First-principles data

Task: estimate the DFT (r2SCAN) result for lanthanum iron scandium selenide (La2FeScSe6) (space group #225).
Answer: mean density of states in a window of roughly ±0.2 eV centred on EF 0.547 states/eV per atom and spin polarisation of the electronic states near the Fermi level -89.86 %